DFT results

* K₂TlSbCl₆ [R3]: r²SCAN shifted to the HSE06 gap with spin–orbit coupling ordinary-ray index of refraction at a wavelength of 589 nm 2.02, refractive index nc at 589 nm 1.99
* Na₃Tm₂ScTe₆ [C2/m]: r²SCAN+rVV10 shifted to the HSE06 gap RI (λ = 589 nm, ⊥ ab plane) 2.72, n (E ∥ b, λ = 589 nm) 3.10, refractive index n along [100] at λ = 589 nm 3.11
* La₂PoO₂ [I4/mmm]: r²SCAN shifted to the HSE06 gap with spin–orbit coupling ordinary-ray index of refraction at a wavelength of 589 nm 3.19, refractive index nc at 589 nm 2.72
* CrCmO4Cl [C2/m]: r²SCAN shifted to the HSE06 gap n (E ∥ b, λ = 589 nm) 2.17, n(589 nm) at 11° from c 2.29, principal refractive index at 589 nm (26° from a) 2.35